Crystal  Symmetry  Method  Current weighted mean free path at 300 K [nm]  Currents spin polarisation towards the majority [%]
CoPd  Cmcm  PBEsol  51  94
Fe5Al2  R-3m  PBEsol  13  88